Calculated properties

## LiTl$_2$O$_2$F$_3$ (space group R$\bar{3}$m, no. 166)
r2SCAN+rVV10 results
ρ$_{calc}$: 6.81 g cm⁻³
energy above the lowest-energy combination of other phases: 247 meV atom⁻¹
crystal binding energy relative to isolated atoms: 3.48 eV per atom

## LiNpBi (space group P4/nmm, no. 129)
r2SCAN results
ρ$_{calc}$: 9.54 g cm⁻³
energy above the lowest-energy combination of other phases: -2 meV atom⁻¹
crystal binding energy relative to isolated atoms: 3.38 eV per atom
N(E$_F$): 0.37 per eV per atom